DFT results

[r2SCAN+rVV10] PdICl (No. 156): net magnetic moment = 0.0 μB/atom
[DFT-HSE06] PbCaBa (No. 216): net magnetic moment = 0.0 μB/atom
[DFT-r2SCAN] Be3CaO4 (No. 40): net magnetic moment = 0.0 μB/atom
[r2SCAN+U] 6H-Fe2Ba3TeO9: net magnetic moment = 0.0 μB/atom